{"compound": "TiNiCu", "space_group": "I4mm", "method": "HSE06", "unit cell volume [Å³]": 76.13, "number of formula units Z": 2}
{"compound": "Ta2CrRu", "space_group": "Fm-3m", "method": "PBEsol", "unit cell volume [Å³]": 238.0, "number of atoms in the cell": 16, "volume per atom [Å³]": 14.88}
{"compound": "Sr2Y4Cu2Fe2O13", "space_group": "C2/c", "method": "r2SCAN+U", "conventional cell volume [Å³]": 1174, "number of formula units Z": 4}
{"compound": "YAgS2", "space_group": "P2/m", "method": "rMS-RPBEl", "volume of the conventional unit cell (8 atoms) [Å³]": 191.2, "volume per atom [Å³]": 23.90}
{"compound": "HfTaC2", "space_group": "R-3m", "method": "PBE", "volume of the conventional unit cell (hexagonal axes, Z = 6) [Å³]": 284.1, "volume per atom [Å³]": 11.84}
{"compound": "Ti2Mo2SeTe7", "space_group": "P3m1", "method": "rev-vdW-DF2", "unit cell volume (12 atoms) [Å³]": 305.5}
{"compound": "K2SeSO5", "space_group": "P1", "method": "r2SCAN", "volume of the conventional unit cell [Å³]": 167.3, "number of formula units Z": 1}
{"compound": "Co3Cu2Al", "space_group": "C2/m", "method": "SevenNet-0 (machine-learned potential)", "volume of the unit cell (Z = 2) [Å³]": 138.1, "volume per atom [Å³]": 11.51}